Computed values

formula	method	result
CaTi2O4(001) on Ti5Si4(001)	r2SCAN+rVV10	ideal work of separation (W_sep) 2.67 J/m2; minimum interfacial distance 1.88 angstrom; work function of CaTi2O4 minus that of Ti5Si4 -1.18 eV
hexagonal CdS(10-10) on CaZn2P2(0001)	r2SCAN+rVV10	ideal work of separation (W_sep) 0.93 J/m2; minimum interfacial distance 2.32 angstrom; interface dipole potential 0.75 eV